{"formula": "Pd4AuIn", "sg": "C2/m", "xc": "r²SCAN", "lowest optical phonon at the zone centre (negative if imaginary) [cm⁻¹]": 94.37}
{"formula": "BaAgN", "sg": "C2/c, monoclinic", "xc": "r²SCAN", "mean electron mass [m_e]": 0.30}
{"formula": "Mg3Nb6O11", "sg": "P-3m1, trigonal", "case": "(0001) surface plane, outermost layer Mg, subsurface Mg and 3 O, from the bulk band edges", "xc": "r²SCAN", "surface ionization energy [eV]": 3.59}
{"formula": "Pu3BrCl7", "sg": "P3m1, trigonal", "xc": "r2SCAN+rVV10", "states at the Fermi level per eV per atom of its element (Pu 6d)": 0.070, "states at the Fermi level per eV per atom of its element (Pu 5f)": 3.16, "states at the Fermi level per eV per atom of its element (Br 4p)": 0.039, "states at the Fermi level per eV per atom of its element (Cl 3p)": 0.039}
{"formula": "Mg6Ni16As7", "sg": "Fm-3m, cubic", "xc": "r²SCAN", "mean on site force constant (Mg) [N/m]": 73, "mean on site force constant (Ni) [N/m]": 113, "mean on site force constant (As) [N/m]": 170}
{"formula": "Li2CaNbF8", "sg": "I-4, tetragonal", "xc": "r²SCAN", "theoretical least direct gap [eV]": 1.65}
{"formula": "CeRhSiH", "sg": "P4/nmm, tetragonal", "xc": "r²SCAN", "net moment [μB/atom]": 0.00}
{"formula": "K3Tl3CrBr8", "sg": "C2/m, monoclinic", "xc": "HSE06", "theoretical band gap [eV]": 2.87}